First-principles data

Formula & Symmetry & Theory & Unit cell volume [Å³] & Number of formula units Z \\
\hline
monoclinic NaLi7O4 & Cm, #8 & DFT (PBEsol) & 214.6 & 2 \\